{"compound": "Sr₃PtN₂", "space_group": "Pnma, No. 62", "method": "r²SCAN", "cell volume [Å³]": 549.1, "number of formula units Z": 4}
{"compound": "HfTa₂Si₉C₁₂", "space_group": "P31m, No. 157", "method": "GGA-PBE", "cell volume [Å³]": 278.0, "number of formula units Z": 1, "volume per atom [Å³]": 11.58}
{"compound": "ZrGeSb", "space_group": "P4/nmm", "method": "r²SCAN", "cell volume (Z = 2) [Å³]": 127.3, "volume per atom [Å³]": 21.21}
{"compound": "L12 NiPt₃", "method": "r²SCAN", "cell volume (Z = 1) [Å³]": 57.12}